Simulation summary

formula & space group & method & energy above the convex hull [meV/atom] & cohesive energy [eV per atom] & DOS at the Fermi level [per eV per atom] & bare Sommerfeld coefficient [mJ/(mol K²)] & theoretical density [g/cc] & ΔE_f with SOC [eV per atom] \\
\hline
Hf₂Co₂In & No. 127 & DFT (r2SCAN) & 37 & 5.24 & 0.66 & 7.75 & 11.53 & -0.334 \\
La2Pt4GaAl3 & P-4m2 & DFT (r2SCAN) & 8 & 5.59 & 0.70 & 16.5 & 10.29 & -1.152 \\